At the SevenNet-0 (machine-learned potential) level, intermetallic TaW$_{3}$ (Immm) shows a min. optical phonon freq. at Γ (imag. as negative) of 76.22 cm⁻¹.